Calculated properties

formula & method & result \\
\hline
VN(100)/SnF3(100) & r²SCAN+rVV10 & shortest distance across 2.10 Å; interface dipole -0.78 eV \\
Ni(100)/NaCl(100) & r²SCAN+rVV10 & shortest distance across 2.77 Å; interface dipole 2.12 eV \\
Fd-3m LaMg2(111) on P-31m InSiTe3(0001) & r²SCAN+rVV10 & shortest distance across 2.73 Å; interface dipole -1.47 eV \\
Fm-3m Pb(100) on P4/nmm PrOI(001), fit 2 & r²SCAN+rVV10 & shortest distance across 3.86 Å; interface dipole 0.200 eV \\
Lu(0001)/Sc2Si2O7(110) & r²SCAN+rVV10 & shortest distance across 2.12 Å; interface dipole 0.207 eV \\
LaMg3(111)/SiC2N4(111) & r²SCAN+rVV10 & shortest distance across 2.25 Å \\
Fddd TiSi2(111) on P42/mnm TiO2(100) & r²SCAN+rVV10 & shortest distance across 1.63 Å; interface dipole -0.85 eV \\
Fe3Si(110)/Sc2Se3(001) & r²SCAN+rVV10 & shortest distance across 2.45 Å; interface dipole 0.491 eV \\